Within r2SCAN meta-GGA, Ga2SiS in I-42d is found to have a band centre from the valence band top (filled shells, S 3p) of -3.96 eV.
Within r2SCAN+rVV10, NaKTeBr$_{6}$ in P312 is found to have a band centre from the valence band top (filled shells, Br 4p) of -1.28 eV.
Within r2SCAN+U+rVV10, MnTlNaCl$_{4}$ in P2$_{1}$/m is found to have a band centre from the valence band top (filled shells, Cl 3p) of -2.01 eV.
AgTlLi$_{2}$Cl$_{6}$ in R3 was studied in r2SCAN meta-GGA, where its band centre from the valence band top (filled shells, Cl 3p) equals -2.32 eV.